Calculated properties

Q: What does r2SCAN+rVV10 give for brucite magnesium hydroxide?
A: The unit cell volume is 39.25 Å³ and the number of formula units Z is 1.

Q: What does rev-vdW-DF2 give for monoclinic WTlOCl4 in C2/m (remark: doubtful: the cells may be in different spin or electronic states, so their differences needn't come from the stated change)?
A: The unit cell volume is 323.7 Å³, the number of formula units Z is 2 and the volume per atom is 23.12 Å³.

Task: estimate the GGA-PBEsol result for Sc8C4S2TeSe in Imm2.
Answer: unit cell volume 505.3 Å³, number of atoms in the cell 32 and volume per atom 15.79 Å³

Q: What does GFN1-xTB (tight binding) give for monoclinic silicon carbide (SiC) in P2_1?
A: The unit cell volume (Z = 6) is 138.7 Å³ and the volume per atom is 11.56 Å³.

Q: What does rev-vdW-DF2 give for tetragonal Sr2PoS in P4/mmm?
A: The unit cell volume (Z = 1) is 137.2 Å³.

Q: What does r²SCAN give for trigonal InGa5N4 in P3m1?
A: The unit cell volume is 1078 Å³ and the number of atoms in the cell is 80.

Task: estimate the r²SCAN result for tetragonal SrCa3Zn2 in P4mm.
Answer: unit cell volume 192.0 Å³, number of formula units Z 1 and volume per atom 32.00 Å³

Q: What does GGA-PBEsol give for fluorite-type cobalt disilicide in Fm-3m?
A: The unit cell volume is 149.9 Å³ and the number of atoms in the cell is 12.

Q: What does LDA give for hexagonal tungsten digermanide (WGe2) in P6_222?
A: The unit cell volume (9 atoms) is 131.7 Å³.

Task: estimate the PET-MAD-S 1.6 (machine-learned potential) result for tetragonal ZnZr2Ti in P4/mmm.
Answer: unit cell volume 78.26 Å³ and number of atoms in the cell 4

Task: estimate the r²SCAN result for trigonal Y2ScZn3 in P-3m1.
Answer: unit cell volume 127.7 Å³ and number of formula units Z 1

Q: What does r2SCAN+rVV10 give for hexagonal Nd2RuAl3 in P6_3/mmc?
A: The unit cell volume is 242.5 Å³ and the number of atoms in the cell is 12.

Q: What does LDA give for trigonal In3P2As in P3m1?
A: The unit cell volume (6 atoms) is 154.7 Å³.

Q: What does rVV10 give for rhombohedral Sc2Co3Ga in R-3m?
A: The unit cell volume (hexagonal axes) is 258.3 Å³ and the number of formula units Z is 3.

Task: estimate the r²SCAN result for monoclinic Ti2Nb3O7(PO4)3 in P2/c.
Answer: unit cell volume (54 atoms) 621.5 Å³

Task: estimate the r²SCAN result for hexagonal YScAl in P6_3/mmc.
Answer: unit cell volume (Z = 2) 144.6 Å³

Task: estimate the PET-OMat-S (machine-learned potential) result for rhombohedral La2VNiO6 in R-3 (remark: not the ground state).
Answer: unit cell volume (hexagonal axes, Z = 3) 366.4 Å³

Q: What does LDA give for tetragonal BaSn2Ge2 in I4/mmm?
A: The unit cell volume is 268.2 Å³ and the number of formula units Z is 2.

Q: What does r²SCAN give for monoclinic Hf3Zr2P2 in C2/m?
A: The unit cell volume is 268.5 Å³, the number of atoms in the cell is 14 and the volume per atom is 19.18 Å³.

Task: estimate the HSE result for rhombohedral CdGa4Sb4S in R3m.
Answer: unit cell volume (hexagonal axes, 30 atoms) 848.0 Å³

Q: What does PET-OMAD-S (machine-learned potential) give for cubic Mg6GeO8 in Fm-3m?
A: The unit cell volume is 595.7 Å³ and the number of formula units Z is 4.

Q: What does SevenNet-l3i5 (machine-learned potential) give for tetragonal Au2CuAl in I-4m2?
A: The unit cell volume (8 atoms) is 126.4 Å³.

Q: What does r2SCAN+rVV10 give for triclinic RbTcHCl6 in P1?
A: The unit cell volume is 214.3 Å³, the number of formula units Z is 1 and the volume per atom is 23.81 Å³.

Task: estimate the r2SCAN+rVV10 result for orthorhombic calcium hafnate.
Answer: unit cell volume (20 atoms) 251.8 Å³

Q: What does r²SCAN give for hexagonal IrAl3 in P6_3/mmc?
A: The unit cell volume is 122.3 Å³, the number of atoms in the cell is 8 and the volume per atom is 15.29 Å³.

Task: estimate the GGA-PBEsol result for CrB-type YGe.
Answer: unit cell volume (8 atoms) 176.2 Å³ and volume per atom 22.02 Å³

Q: What does BEEF-vdW give for NiAg2 in I4/mmm?
A: The unit cell volume (6 atoms) is 95.53 Å³.

Q: What does r²SCAN give for cubic Li2PtSb in F-43m?
A: The unit cell volume (Z = 4) is 251.2 Å³.

Q: What does GFN1-xTB (tight binding) give for trigonal Ga3AlP3Sb in P3m1?
A: The unit cell volume (8 atoms) is 186.9 Å³.

Task: estimate the r²SCAN result for orthorhombic La3HgO in Imma.
Answer: unit cell volume 517.6 Å³ and number of atoms in the cell 20

Q: What does GFN1-xTB (tight binding) give for orthorhombic molybdenum triselenide (MoSe3) in Cmcm?
A: The unit cell volume is 373.9 Å³ and the number of atoms in the cell is 16.

Q: What does GGA-PBEsol give for AuAg in R-3m?
A: The unit cell volume (hexagonal axes, 6 atoms) is 100.6 Å³ and the volume per atom is 16.77 Å³.